First-principles data

r²SCAN+rVV10 predicts that P63/mmc PtSb(10-10) on Fm-3m Li2Se(111) has a shortest nearest-neighbour distance across the interface of 2.75 angstrom and a potential step due to the interface dipole of 0.865 eV.
HSE06 gives monoclinic Cu2LiRb3Cl8 in C2/m, No. 12 a calculated VBM–CBM gap of 2.19 eV.
r²SCAN+rVV10 shifted to the HSE06 gap predicts that monoclinic C7H6MnN4O2 in P2_1/c, No. 14 has a threshold energy for direct absorption of 1 per micrometer of 3.62 eV, a calculated energy difference ΔE (absorption onset minus band gap) of 0.09 eV, a threshold energy for direct absorption of 10 per micrometer of 3.67 eV, a direct optical absorption coefficient α at λ = 589 nm of 0.00 per μm and a theoretical maximum power conversion efficiency of a 0.5 μm thick solar cell from direct absorption of 0.8 %.
r²SCAN + SOC gives monoclinic CuBiO2 in P2_1/m, No. 11 (remark: The undoped crystal's own electrons and holes change the coefficient by 10 μV/K or more up to 10¹⁹ per cm³ at 900 K, and the second set's often at heavier doping and lower temperature too. Those values, of which some even have their sign reversed, hang on the gap, and on giving electrons and holes the same relaxation time. r2SCAN usually makes a gap too narrow. HSE06 gives these bands a gap of 1.75 eV) an intrinsic Seebeck coefficient along the direction of highest electrical conductivity at 600 K of -703 μV K⁻¹, an intrinsic Seebeck coefficient along the direction of highest electrical conductivity at 900 K of -501 μV K⁻¹, a zero-doping Seebeck coefficient at 600 K in the second most conductive principal direction of -257 μV K⁻¹, a zero-doping Seebeck coefficient at 900 K in the second most conductive principal direction of -205 μV K⁻¹, a thermopower S at 600 K (undoped, direction of third-highest electrical conductivity) of -523 μV K⁻¹ and a thermopower S at 900 K (undoped, direction of third-highest electrical conductivity) of -385 μV K⁻¹.
rVV10 predicts that trigonal GaNaSTe in P-3m1, No. 164 has a DOS within ~0.2 eV of EF of 0.802 states/eV per atom.
rVV10 gives tetragonal mercury(II) molybdate in I4_1/a, No. 88 a G_VRH of 13.74 GPa, a VRH Young's modulus of 39.29 GPa and a Poisson's ratio (Hill) of 0.429.
HSE06 predicts that monoclinic TiY2K2S6 in C2/m, No. 12 has a calculated minimum direct band gap of 2.44 eV and a calculated band gap with SOC of 2.20 eV.
r²SCAN+rVV10 and r²SCAN gives cubic potassium thioantimonate in I-43m, No. 217 a hole Fröhlich coupling constant of 4.17, a hole polaron binding energy of 103 meV, a hole polaron effective mass of 5.0 m0 and a mean LO phonon frequency ωLO of 23 meV.
GGA-PBEsol predicts that orthorhombic Ga2MgTe4 in Ama2, No. 40 (remark: doubtful: the gap is so narrow that the bands may be inverted) has an average electron effective mass of 0.10 m0.
r²SCAN predicts that monoclinic IrLaSr2O6 in P2_1/c, No. 14 has a density ρ of 6.79 g cm⁻³.
r²SCAN gives monoclinic Ir2RuLa5 in Cm, No. 8 a number of electrons in occupied 5d states per La atom of 2.0, an occupied La 5d band center relative to the Fermi level of -2.12 eV, a number of electrons in occupied 4f states per La atom of 0.2, an occupied La 4f band center relative to the Fermi level of -1.96 eV, a number of electrons in occupied 4d states per Ru atom of 7.4 and an occupied Ru 4d band center relative to the Fermi level of -2.01 eV.
r²SCAN+rVV10 gives orthorhombic CuCaRb2Cl5 in Cmc2_1, No. 36 a Bader volume averaged over Rb sites of 26.6 Å3, a Bader volume averaged over Ca sites of 13.1 Å3, a Bader volume averaged over Cu sites of 15.5 Å3 and a Bader volume averaged over Cl sites of 32.8 Å3.
HSE06 + SOC predicts that electron transport in hexagonal Ba3BO3As in P6_3/mmc, No. 194 has a maximum power factor per unit relaxation time (PF/τ) at room temperature of 13 ×10¹⁰ W/(m K² s), a maximum power factor per unit relaxation time (PF/τ) at 600 K of 32 ×10¹⁰ W/(m K² s) and a maximum power factor per unit relaxation time (PF/τ) at 900 K of 44 ×10¹⁰ W/(m K² s).
r²SCAN gives orthorhombic IrRhCa2N2 in Pmmm, No. 47 a spectral reflectance R(λ) at 450 nm of 47 %, a spectral reflectance R(λ) at 550 nm of 44 %, a spectral reflectance R(λ) at 633 nm of 50 % and a spectral reflectance R(λ) at 650 nm of 53 %.
r²SCAN+rVV10 predicts that monoclinic SnMnCu2Te2Se2 in C2, No. 5 has a net magnetic moment μ of 0.00 μ_B/atom.
r²SCAN+rVV10 gives trigonal CaZn2B2O6 in P-3, No. 147 a me* (DOS) of 0.61 m0, an effective density of states in the conduction band at room temperature of 1.2e+19 cm^-3, an energy difference between the first and second conduction bands of 1.50 eV, a hole effective mass mh* of 3.7 m0, a m*_DOS,h of 14 m0 and a 300 K effective density of valence-band states NV of 1.3e+21 cm^-3.
HSE06 + SOC gives tetragonal Cd2TeS in P-4m2, No. 115 a Seebeck coefficient along a at zero doping and T = 600 K of -519 μV K⁻¹, a Seebeck coefficient along a at zero doping and T = 900 K of -361 μV K⁻¹, an intrinsic Seebeck coefficient along the c axis at 600 K of -812 μV K⁻¹ and an intrinsic Seebeck coefficient along the c axis at 900 K of -563 μV K⁻¹.
r²SCAN gives a (110)-oriented cubic GaMnNi2 surface in Fm-3m, No. 225 (outermost layer GaMnNi2, subsurface GaMnNi2) an E_surf of 1.65 J/m^2.
r²SCAN+rVV10 predicts that monoclinic ZnBaCsBr5 in C2/c, No. 15 has a mn* at 4° to the bc-plane normal of 0.40 m0, an electron effective mass along [010] of 0.42 m0 and an electron mass 4° off the c-axis of 0.52 m0.
r²SCAN gives Ac3Cu2RuO9 in C2/m a net magnetic moment μ of 0.00 μ_B/atom.
r²SCAN+U shifted to the HSE06 gap gives monoclinic CrLiPO4 in P2_1/m, No. 11 a n(0) of 1.71, a high-frequency dielectric constant of 2.92, an optical constant n at 589 nm of 1.73, a birefringence in the long-wavelength limit of 0.025, a birefringence (λ = 589 nm) of 0.029 and an Abbe's number of 52.
r²SCAN+rVV10 predicts that I4/mmm Ba2SnO4(001) on I4/mmm Ca4P2O(101), fit 2 has a work of separation per unit area of 1.00 J/m^2, a shortest nearest-neighbour distance across the interface of 2.23 angstrom and a potential step due to the interface dipole of -1.44 eV.
r²SCAN gives monoclinic EuOHBr in C2/m, No. 12 a Vzz at the Br nucleus of 2.53 ×10²¹ V/m², an EFG asymmetry parameter η at the Br site of 0.09, an absolute value of eQV_zz/h at the bromine nucleus of 18.9 MHz and a position of the highest-frequency peak in the bromine NQR spectrum of 9.44 MHz.
r²SCAN+rVV10 predicts that 2H-WSe2 in P63/mmc has a vibrational Helmholtz free energy at 50 K of 35 meV atom⁻¹, a vibrational Helmholtz free energy at 100 K of 32 meV atom⁻¹, a vibrational Helmholtz free energy at 200 K of 16 meV atom⁻¹, a vibrational Helmholtz free energy at 298 K of -11 meV atom⁻¹, a vibrational Helmholtz free energy at 600 K of -135 meV atom⁻¹ and a vibrational Helmholtz free energy at 1000 K of -359 meV atom⁻¹.